When the lithium silver fluoride LiAgF4 (space group C2/c) is calculated with r2SCAN meta-GGA, the average volume per atom is 12.0 Å³/atom.

When 6H-perovskite Ba3YIr2O9 is calculated with HSE06 hybrid DFT, the computed band gap in one spin channel is 1.33 eV.

We ran HSE06, of the electrons alone, at long wavelengths on the sodium nickel palladium carbide Na4NiPdC12 (space group P4/mmm) and found that its birefringence δ is 0.052 and its refractive index is 1.998.

When AgAl3(BO3)4 (space group R32) is calculated with r2SCAN meta-GGA, the density of states at the Fermi energy is 0.11 per eV per atom.